Computed values

When Cs3SeO4H [P-43m, cubic] is calculated with PBEsol, the bulk elastic modulus is 20 GPa.